DFT results

Mo2N (P63/mmc), Mo and N on each other's sites, charge: 0 by DFT (r2SCAN) (remark: ends as another defect, in which an exchanged atom lies far from the site that it was given) → energy cost of swapping two nearby atoms 8.10 eV
MgAgAs-type HoAuSn by DFT (r2SCAN) (remark: 4f levels left out) → rate of change of the band gap with pressure 8.3 meV/GPa, calculated band-gap deformation potential dE_g/d ln V -0.77 eV, calculated slope of the minimum direct gap vs. ln(V/V_0) -8.26 eV, modulus of hydrostatic compression 92.7 GPa
Li2TaO3 (Fddd) by r2SCAN shifted to the HSE06 gap → long-wavelength refractive index 2.21, electronic contribution to the dielectric constant 4.90, RI at 589 nm 2.66, long-wavelength refractive-index anisotropy 0.553, refractive-index anisotropy at 589 nm 0.737, photon energy at which the direct absorption coefficient reaches 1 μm⁻¹ 1.82 eV
MnTeF2 (No. 166) by hybrid DFT (HSE06) → largest unsigned sphere-projected magnetic moment among manganese sites 4.27 μ_B
CdCN2 (No. 166) by r2SCANh → total magnetic moment per atom 0.00 Bohr magnetons per atom
CoMn3O8 (R-3m) by hybrid DFT (HSE06) → calculated E_g^dir 2.70 eV
Hf4InC2Se (No. 187) by DFT (r2SCAN) → ρλ product along the least favorable axis 77.4 ×10⁻¹⁶ Ω m²
Mg3Rh2In (No. 65) by DFT (r2SCAN) → imaginary dielectric function ε_2 (interband only) at 3 eV 10, imaginary dielectric function ε_2 (interband only) at 5 eV 7.2
LuScAs2O8 (No. 119) by hybrid DFT (HSE06) → calculated smallest direct gap 5.954 eV
TiNiB3 (No. 63) by DFT (r2SCAN) → Curie point T_c 73 K, T_ord (mean field) 103 K, Θ_CW 103 K, bandwidth of spin-wave excitations 251 meV
Nb(111) [Im-3m] on top of PbI2(0001) [P63mc] [4H polytype] by r2SCAN+rVV10 → minimum distance across the interface d_min 2.87 Å
L10 FeNi (No. 123) by DFT-PBEsol → mean current spin polarization ⟨P⟩ (e-ph scattering only) 75 %, largest phonon-limited transport spin polarisation along any direction 77 %, magnitude of the mean spin polarization P of the phonon-limited conductivity 75 %, ρ_el-ph (T = 300 K, lowest-resistivity direction) 2.64 μΩ-cm
HfAgF6 (No. 148) by SevenNet-0 (machine-learned potential) → minimum optical phonon frequency ω_min at the Γ point (imaginary modes negative) 55.30 cm^-1
Ba4YIr3O12 (No. 12) by DFT (r2SCAN) → Θ_CW -3.9 K
olivine-type Mg2GeS4, at 600 kelvin by DFT (r2SCAN) → third-order anharmonic force in classically sampled thermal configurations as a percent of the harmonic force 24, percentage contribution of four-phonon processes to the scattering of heat-carrying phonons 9, coherences' conductivity κ_C as a percentage of total lattice thermal conductivity 20
Ca3Rh2H (No. 15) by DFT (r2SCAN) → principal EFG component V_zz at the Rh site -13.2 ×10²¹ V/m², quadrupole asymmetry parameter for rhodium 0.30, principal EFG component V_zz at the H site 1.01 ×10²¹ V/m², quadrupole asymmetry parameter for hydrogen 0.19, magnitude of the H quadrupole coupling constant 0.070 MHz, highest NQR transition frequency for H 0.055 MHz